First-principles data

PdGeSe3 (C2/m, No. 12) / r²SCAN+rVV10 / shear modulus of elasticity: 13.5 GPa / elastic modulus (E): 34.6 GPa / Poisson ratio (ν): 0.28 / density: 5.65 g/cm3 / modulus of hydrostatic compression: 22.4 GPa / universal anisotropic index: 3.9
Ni3ZrS3 (R-3, No. 148) / DFT-r2SCAN / shear modulus of elasticity: 63.1 GPa / elastic modulus (E): 162 GPa / Poisson ratio (ν): 0.29 / density: 5.79 g/cm3 / modulus of hydrostatic compression: 127 GPa / universal anisotropic index: 0.24